DFT results

crystal & space group & method & result \\
\hline
Ca₃GeS₄ & No. 160 & hybrid DFT (HSE06) & calculated least direct gap 1.62 eV; density 2.89 g/cm³; energy above competing phases 33 meV/atom \\
K2S3O10 & C2 & hybrid DFT (HSE06) & calculated least direct gap 7.21 eV \\
Zn₂SiS₄ & No. 227 & hybrid DFT (HSE06) & calculated least direct gap 1.77 eV; density 3.80 g/cm³; energy above competing phases 271 meV/atom \\
CsBaAlF6 & F-43m & DFT (r2SCAN) & calculated least direct gap 8.13 eV \\
AuCl & Cmme & hybrid DFT (HSE06) & calculated least direct gap 3.09 eV \\
Na₅HfAs₃ & No. 14 & hybrid DFT (HSE06) & calculated least direct gap 1.61 eV \\
CaCO3 & P41 & hybrid DFT (HSE06) & calculated least direct gap 6.82 eV \\
Sr2Be2AsP3 & Imm2 & hybrid DFT (HSE06) & calculated least direct gap 0.58 eV \\